Calculated properties

With optB86b-vdW, we obtain for WVC2 in Pmm2 a volume of the unit cell (Z = 1) of 39.45 Å³.

With r²SCAN, we obtain for NiTa4N3 in P63/mmc a volume of the unit cell of 188.3 Å³ and a number of formula units Z of 2.

With PBEsol, we obtain for K₂InBiI₄Br₂ in P1 a volume of the unit cell (Z = 1) of 425.0 Å³.

With r²SCAN+D3(BJ), we obtain for magnesium lanthanum hafnium oxide (MgLa₂HfO₆) in R3̄ a volume of the unit cell (hexagonal axes, Z = 3) of 388.1 Å³.